r2SCAN meta-GGA predicts that Y4Pd12Cu [Im-3m] has a formation energy relative to the convex hull of 29 meV per atom, a cohesive energy of the solid of 4.89 eV/atom, a D(EF) of 0.27 per eV per atom, a band-structure Sommerfeld coefficient γ_band of 10.7 mJ/(mol K²) and a crystal density of 9.59 g/cm^3.

r2SCAN meta-GGA gives HfAg9 [C2/m] a formation energy relative to the convex hull of 47 meV per atom, a cohesive energy of the solid of 3.19 eV/atom, a D(EF) of 0.38 per eV per atom, a band-structure Sommerfeld coefficient γ_band of 8.9 mJ/(mol K²), a crystal density of 10.87 g/cm^3 and a spin-orbit-corrected formation energy per atom of 0.024 eV/atom.

r2SCAN meta-GGA predicts that Mo3Cr5 [Cmmm] has a formation energy relative to the convex hull of 152 meV per atom, a cohesive energy of the solid of 4.14 eV/atom, a D(EF) of 0.29 per eV per atom, a band-structure Sommerfeld coefficient γ_band of 5.44 mJ/(mol K²) and a crystal density of 8.36 g/cm^3.

r2SCAN meta-GGA gives Zr8Pd3Au [P4/mmm] a formation energy relative to the convex hull of 2 meV per atom, a cohesive energy of the solid of 5.59 eV/atom, a D(EF) of 0.58 per eV per atom, a band-structure Sommerfeld coefficient γ_band of 16.3 mJ/(mol K²), a crystal density of 8.49 g/cm^3 and a spin-orbit-corrected formation energy per atom of -0.485 eV/atom.

r2SCAN meta-GGA gives RhInSn3 [C2/m] a formation energy relative to the convex hull of 125 meV per atom, a cohesive energy of the solid of 3.70 eV/atom, a D(EF) of 0.33 per eV per atom, a band-structure Sommerfeld coefficient γ_band of 3.90 mJ/(mol K²), a crystal density of 8.07 g/cm^3 and a spin-orbit-corrected formation energy per atom of -0.172 eV/atom.

r²SCAN+rVV10 predicts that Sr2LaYSe4 [P2/m] has a formation energy relative to the convex hull of 47 meV per atom, a cohesive energy of the solid of 5.14 eV/atom, a D(EF) of 0.40 per eV per atom, a band-structure Sommerfeld coefficient γ_band of 7.60 mJ/(mol K²) and a crystal density of 5.38 g/cm^3.

r2SCAN meta-GGA predicts that HfMoC2 [R3m] has a formation energy relative to the convex hull of 103 meV per atom, a cohesive energy of the solid of 7.33 eV/atom, a D(EF) of 0.02 per eV per atom, a band-structure Sommerfeld coefficient γ_band of 0.24 mJ/(mol K²), a crystal density of 10.86 g/cm^3 and a spin-orbit-corrected formation energy per atom of -0.528 eV/atom.

r²SCAN+rVV10 predicts that Ca4AuBiO [I4mm] has a formation energy relative to the convex hull of 91 meV per atom, a cohesive energy of the solid of 4.09 eV/atom, a D(EF) of 0.24 per eV per atom, a band-structure Sommerfeld coefficient γ_band of 3.92 mJ/(mol K²), a crystal density of 5.53 g/cm^3 and a spin-orbit-corrected formation energy per atom of -1.509 eV/atom.

r2SCAN meta-GGA gives Y3Ni8Pt [R3m] a formation energy relative to the convex hull of 93 meV per atom, a cohesive energy of the solid of 5.00 eV/atom, a D(EF) of 0.66 per eV per atom, a band-structure Sommerfeld coefficient γ_band of 18.7 mJ/(mol K²), a crystal density of 8.99 g/cm^3 and a spin-orbit-corrected formation energy per atom of -0.393 eV/atom.

r2SCAN meta-GGA gives BaMg5Pt2 [Immm] a formation energy relative to the convex hull of 8 meV per atom, a cohesive energy of the solid of 3.35 eV/atom, a D(EF) of 0.56 per eV per atom, a band-structure Sommerfeld coefficient γ_band of 10.48 mJ/(mol K²), a crystal density of 5.72 g/cm^3 and a spin-orbit-corrected formation energy per atom of -0.593 eV/atom.

r²SCAN+rVV10 predicts that SrPdBi2 [P4/nmm] has a formation energy relative to the convex hull of 32 meV per atom, a cohesive energy of the solid of 3.52 eV/atom, a D(EF) of 0.52 per eV per atom, a band-structure Sommerfeld coefficient γ_band of 4.92 mJ/(mol K²), a crystal density of 9.02 g/cm^3 and a spin-orbit-corrected formation energy per atom of -0.623 eV/atom.

r2SCAN meta-GGA predicts that FePd8Al2 [Immm] has a formation energy relative to the convex hull of 37 meV per atom, a cohesive energy of the solid of 4.55 eV/atom, a D(EF) of 0.43 per eV per atom, a band-structure Sommerfeld coefficient γ_band of 11.1 mJ/(mol K²) and a crystal density of 9.82 g/cm^3.